First-principles data

With rVV10, we obtain for Sn2S2SeTe (space group P3m1) (uniaxial strain ∥ [1-100]: +0.5%) a lowest optical phonon frequency at Γ (imaginary shown as negative) of 24.40 cm-1.
With DFT-LDA, we obtain for PbCuSc (space group F-43m) (in the ScAuPb lattice) a lowest optical phonon frequency at Γ (imaginary shown as negative) of 132.4 cm-1.
Calculations on PtRu2 (space group Immm) with GGA-PBEsol yield a lowest optical phonon frequency at Γ (imaginary shown as negative) of 129.8 cm-1, a λ of 0.378 and a conduction-electron mean free path at 300 K of 7.770 nm.
With r²SCAN, we obtain for TlHfS2Cl (space group P21/m) a lowest optical phonon frequency at Γ (imaginary shown as negative) of 26.15 cm-1, a mean electronic dielectric constant ε_∞ of 5.918 and a polarization-averaged long-wavelength refractive index of 2.433.
Calculations on K3RbBeAs2 (space group R3m) (on the lattice of K3RbBeP2) with GGA-PBEsol yield a lowest optical phonon frequency at Γ (imaginary shown as negative) of 37.90 cm-1.
With GGA-PBEsol, we obtain for WMo2B2 (space group P4/mbm) a lowest optical phonon frequency at Γ (imaginary shown as negative) of 150.0 cm-1, a basal-plane ρ_e-ph at 300 K of 18.82 micro-ohm cm, a c-axis ρ_e-ph at 300 K of 28.31 micro-ohm cm, a λ of 0.668 and a conduction-electron mean free path at 300 K of 4.563 nm.
With PET-OMat-S (machine-learned potential), we obtain for ordered Sn0.5Si0.5O2 (space group P2/c) a lowest optical phonon frequency at Γ (imaginary shown as negative) of 146.9 cm-1, a κ_l,avg (300 K) of 15.61 W/m-K and a mean κ_lat of the monoisotopic crystal at T = 300 K of 16.07 W/m-K.
Calculations on TiCa2O4 (space group Pbam) with r²SCAN yield a lowest optical phonon frequency at Γ (imaginary shown as negative) of -225.2 cm-1, a mean electronic dielectric constant ε_∞ of 4.335 and a polarization-averaged long-wavelength refractive index of 2.082.
Calculations on CsIO3 (space group R3m) (in the RbIO3 lattice) with DFT-LDA yield a lowest optical phonon frequency at Γ (imaginary shown as negative) of 116.7 cm-1.
Calculations on VHfSi2C4 (space group P3m1) with HSE yield a lowest optical phonon frequency at Γ (imaginary shown as negative) of 71.67 cm-1.
With r²SCAN, we obtain for Hg3MgSSe2Te (space group Cm) ((100) in-plane biaxial strain of -1.2%) a lowest optical phonon frequency at Γ (imaginary shown as negative) of 19.59 cm-1.
In experiments on unstrained HfO2 (phase not stated), the electronic permittivity is 4 (refractive index squared) and the refractive index is 2.08 (at 600 nm, 298 K). With GGA-PBEsol, we obtain for t-HfO2 (under uniaxial strain of +2% in the [110] direction, other dimensions fixed) a lowest optical phonon frequency at Γ (imaginary shown as negative) of 27.07 cm-1, a mean electronic dielectric constant ε_∞ of 5.182 and a polarization-averaged long-wavelength refractive index of 2.276.
With HSE, we obtain for Ga4InP2As3 (space group R3m) (under 2 GPa pressure) a lowest optical phonon frequency at Γ (imaginary shown as negative) of 43.76 cm-1.
With r2SCAN+rVV10, we obtain for BN (space group P-6m2) a lowest optical phonon frequency at Γ (imaginary shown as negative) of 54.70 cm-1.
With HSE, we obtain for ZrTi2Al4 (space group I4/mmm) a lowest optical phonon frequency at Γ (imaginary shown as negative) of 130.0 cm-1.
Calculations on RbFeO6I (space group P312) with MACE-MPA-0 (machine-learned potential) yield a lowest optical phonon frequency at Γ (imaginary shown as negative) of 49.44 cm-1.
With r²SCAN, we obtain for hexagonal CoMnGe (space group P63/mmc) a lowest optical phonon frequency at Γ (imaginary shown as negative) of -72.90 cm-1.
With r²SCAN, we obtain for Zn2Ba3O5 (space group Immm) a lowest optical phonon frequency at Γ (imaginary shown as negative) of -142.4 cm-1.
With GGA-PBEsol, we obtain for PbB2SnO6 (space group R-3) (uniaxial strain ∥ [0001]: +3%) a lowest optical phonon frequency at Γ (imaginary shown as negative) of 80.34 cm-1, a mean electronic dielectric constant ε_∞ of 4.022, a polarization-averaged long-wavelength refractive index of 2.006 and an extraordinary minus ordinary refractive index of -0.079.
Calculations on BiInCu (space group P63mc) with HISS yield a lowest optical phonon frequency at Γ (imaginary shown as negative) of 34.22 cm-1.
With r2SCAN+D3(BJ), we obtain for HfSSe (space group P3m1) (under 4 GPa pressure) a lowest optical phonon frequency at Γ (imaginary shown as negative) of 23.07 cm-1.
Calculations on Li4K2PSb (space group Pmm2) with GGA-PBEsol yield a lowest optical phonon frequency at Γ (imaginary shown as negative) of 62.44 cm-1.
Calculations on Zr4CoAg (space group P4/mmm) with EAM (force field) yield a lowest optical phonon frequency at Γ (imaginary shown as negative) of 77.29 cm-1.
Calculations on MgNiCuZn (space group F-43m) (at 5 GPa) with GGA-PBEsol yield a lowest optical phonon frequency at Γ (imaginary shown as negative) of 153.9 cm-1.